Simulation summary

r2SCAN meta-GGA predicts that Rb2Sn2O3 (R-3m) has a wavenumber of the highest-lying longitudinal polar phonon of 730 cm^-1.

r2SCAN meta-GGA gives AgGaO2 (I-42d) a wavenumber of the highest-lying longitudinal polar phonon of 730 cm^-1.